DFT results

Sr-Ca-In-Al compound SrCaInAl (F-43m, cubic) by DFT-r2SCAN -> L* (CIELAB colour) 80, redness (a*) 4, colour coordinate b* -5, chroma C* 6
Ag-Au-Ga compound Ag₂AuGa₈ (C2/m, monoclinic) by DFT-r2SCAN -> L* (CIELAB colour) 90, redness (a*) -1, colour coordinate b* 1, chroma C* 1